Crystal; Symmetry; Functional; Result
Sc2Cu3Al5; No. 36; DFT-r2SCAN; "Drude plasma frequency calculated with r2SCAN 3.54 eV; r2SCAN square-wire resistivity ρ (w = 8 nm, T = 300 K) 25.2 μΩ-cm; phonon-limited resistivity at 77 K from the Ziman formula (r2SCAN) 3.60 μΩ-cm; r2SCAN Drude scattering time τ at 300 K 13.7 fs; phonon-limited (1/ρ)(dρ/dT) at T = 300 K from r2SCAN 0.381 % per K; resistivity anisotropy ρ_max/ρ_min (r2SCAN) 5.74"
Ca3Pt9SiB2; No. 164; DFT-r2SCAN; "CIE L* 82; CIELAB red-green coordinate a* -5; CIE 1976 b* coordinate 6; chroma (C*_ab) 8"